Calculated properties

Ag(111) [Fm-3m] on a Te(10-10) [P3₁21] substrate was studied in r²SCAN+rVV10, where its shortest distance across equals 2.65 Å and its interface dipole equals 0.09 eV. Pb5HgSe4Te2 (space group P-6m2) was studied in GGA-PBEsol, where its formation energy equals -0.28 eV per atom. La₂ZnTi₂O₈ (space group P-4m2) was studied in r²SCAN, where its field gradient Vzz (La) equals -12.5 ×10²¹ V/m², its field gradient's asymmetry (La) equals 0.31, its quadrupole coupling size (La) equals 62.2 MHz, its highest NQR line (La) equals 13.2 MHz, its field gradient Vzz (Zn) equals 7.75 ×10²¹ V/m² and its field gradient's asymmetry (Zn) equals 0.00. Within r²SCAN with spin–orbit coupling, n-type conduction in SrSnS₃ (space group Pnma) (remark: The undoped crystal's own electrons and holes change the coefficient by 10 μV/K or more up to 10¹⁸ per cm³ at 900 K, and the second set's often at heavier doping and lower temperature too. Those values hang on the gap, and on giving electrons and holes the same relaxation time. r2SCAN usually makes a gap too narrow. HSE06 gives these bands a gap of 1.61 eV) is found to have a Seebeck coefficient at 900 K (doping 1e+18 per cm³) of -599 μV/K, a Seebeck coefficient at 900 K (doping 1e+19 per cm³) of -465 μV/K, a Seebeck coefficient at 900 K (doping 1e+20 per cm³) of -270 μV/K and a Seebeck coefficient at 900 K (doping 1e+21 per cm³) of -96 μV/K. SrSnO₃(001) [Pnma] on a CdTe(110) [F-43m] substrate was studied in r²SCAN+rVV10, where its shortest distance across equals 2.19 Å. Within RS-DDH, Ca₃PCl₃ (space group Pm) (on the lattice of Cd3PCl3) is found to have a calculated band gap of 3.59 eV. Sc₂HfO₅ (space group P-1) was studied in HSE, where its calculated least direct gap equals 5.75 eV. Ba₂CuZn₃Ge₄ (space group P-4m2) was studied in r²SCAN, where its field gradient Vzz (Ba) equals 2.60 ×10²¹ V/m², its field gradient's asymmetry (Ba) equals 0.96, its quadrupole coupling size (Ba) equals 14.8 MHz, its highest NQR line (Ba) equals 8.47 MHz, its field gradient Vzz (Cu) equals -0.43 ×10²¹ V/m² and its field gradient's asymmetry (Cu) equals 0.00. Ca₂CoZrO₆ (space group P2₁/c) was studied in r²SCAN+U, where its bulk over shear modulus equals 1.97, its longitudinal sound speed equals 7.94 km/s, its transverse sound speed equals 4.37 km/s, its mean sound speed equals 4.87 km/s, its Debye temperature equals 644 K and its minimum lattice thermal conductivity equals 1.8 W/(m K). Within r²SCAN, NiAl₄Si (space group P4/mmm) is found to have a density of states within about 0.2 eV of the Fermi level of 0.294 states/eV per atom. Within r²SCAN with HSE06 band edges, Mg vacancy in MgGeTeO6 (space group P-31c) is found to have an emission width at 300 K (electron capture at charge -1) of 0.74 eV. Within r²SCAN+rVV10, Ru₃BiSb₅ (space group Pc) is found to have a density of 9.54 g/cm³, an energy above competing phases of 15 meV/atom and a cohesive energy of 4.30 eV/atom.